| compound | space group | method | result |
|---|---|---|---|
| GaGeBi$_2$ | Pm, #6 | r2SCAN+rVV10 | unit cell volume (80 atoms) 2441 Å³ |
| Mn$_3$Pd | P6$_3$/mmc, #194 | r2SCAN | conventional cell volume 233.9 Å³; number of atoms in the cell 16 |
| RhAl3S6 | R-3 | PBEsol | unit cell volume (hexagonal axes, 30 atoms) 516.3 Å³ |
| ScHf$_3$ | P6$_3$/mmc, #194 | r2SCAN | cell volume (8 atoms) 181.0 Å³ |
| MgSnN$_2$ | P3m1, #156 | SevenNet-l3i5 (machine-learned potential) | conventional cell volume 58.02 Å³; number of formula units Z 1 |
| B$_4$P$_2$NSb | P3m1, #156 | PET-OMAD-S (machine-learned potential) | conventional cell volume (Z = 1) 93.34 Å³ |
| MgCr$_2$SnO$_6$ | R3, #146 | MACE-MPA-0 (machine-learned potential) | volume of the unit cell (hexagonal axes, Z = 3) 327.6 Å³ |
| Pb$_2$HfTiO$_6$ | Fm$\bar{3}$m, #225 | PET-MAD-S 1.6+D3(BJ) (machine-learned potential) | volume of the conventional unit cell 518.9 Å³; number of formula units Z 4; volume per atom 12.97 Å³ |
| Al$_2$InGa$_3$As$_6$ | P31m, #157 | PET-OMAD-S+D3(BJ) (machine-learned potential) | unit cell volume (12 atoms) 274.9 Å³ |
| fluorite CaF$_2$ | - | r2SCAN | unit cell volume 160.9 Å³; number of formula units Z 4; volume per atom 13.41 Å³ |
| TiMoRu$_3$Co$_3$ | P$\bar{4}$m2, #115 | HSE06 | conventional cell volume (8 atoms) 99.68 Å³ |
| TiAgSi$_2$ | P4/nmm, #129 | PBEsol | volume of the unit cell (Z = 2) 119.3 Å³; volume per atom 14.92 Å³ |
| Mg$_2$V$_2$O$_7$ | C2/m, #12 | SevenNet-0 (machine-learned potential) | cell volume V 277.5 Å³; number of atoms in the cell 22; volume per atom 12.61 Å³ |
| Al | Fm-3m | r2SCAN | cell volume V (4 atoms) 63.71 Å³ |
| LiEuYS$_3$ | C2/m, #12 | r2SCAN | volume of the unit cell (24 atoms) 524.4 Å³ |
| BaSr4 | R-3m | PET-MAD-S 1.6 (machine-learned potential) | unit-cell volume (hexagonal axes, 15 atoms) 863.1 Å³; volume per atom 57.54 Å³ |
| Co$_4$Ni$_4$Ge$_3$Si$_5$ | Pm, #6 | r2SCAN | unit cell volume 194.7 Å³; number of formula units Z 1; volume per atom 12.17 Å³ |
| CrFe$_3$Ir$_4$ | I4/mmm, #139 | r2SCAN | unit cell volume 213.4 Å³; number of atoms in the cell 16 |
| RhCu$_4$Zn | C2/m, #12 | r2SCAN | unit cell volume 146.2 Å³; number of atoms in the cell 12; volume per atom 12.18 Å³ |
| SrAu$_4$ZnIn | I$\bar{4}$m2, #119 | PET-OMAD-S (machine-learned potential) | conventional cell volume 274.6 Å³; number of atoms in the cell 14 |
| RbAlO$_2$ | I$\bar{4}$2d, #122 | r2SCAN | volume of the unit cell 247.7 Å³; number of atoms in the cell 16; volume per atom 15.48 Å³ |
| LaY$_3$Al$_8$ | R3m, #160 | r2SCAN | conventional cell volume (hexagonal axes, 36 atoms) 748.1 Å³ |
| LaBe$_2$B$_3$O$_8$ | P1, #1 | r2SCAN+rVV10 | volume of the unit cell 114.9 Å³; number of formula units Z 1 |
| In4Bi3P | P-43m | LDA | cell volume V 264.0 Å³; number of atoms in the cell 8 |
| AlN | - | RPBE | volume of the unit cell (4 atoms) 43.36 Å³ |
| ZrMnRh$_2$ | P4/mmm, #123 | r2SCAN | volume of the conventional unit cell 63.06 Å³; number of atoms in the cell 4 |
| MnBSi | P2$_1$/m, #11 | r2SCAN | unit cell volume (Z = 2) 58.70 Å³; volume per atom 9.784 Å³ |
| Cs$_2$Tl$_3$I$_5$ | C2/m, #12 | r2SCAN | unit-cell volume (20 atoms) 1007 Å³; volume per atom 50.36 Å³ |
| CoRu | Pmma, #51 | r2SCAN | cell volume V 48.52 Å³; number of formula units Z 2; volume per atom 12.13 Å³ |
| HfRhPt | P6$_3$/mmc, #194 | r2SCAN | conventional cell volume 97.62 Å³; number of formula units Z 2 |
| TlGaTeO$_6$ | P$\bar{3}$1c, #163 | r2SCAN | unit-cell volume (18 atoms) 216.2 Å³ |
| As$_2$GaN$_3$ | P3m1, #156 | r2SCAN | cell volume V (Z = 2) 196.0 Å³ |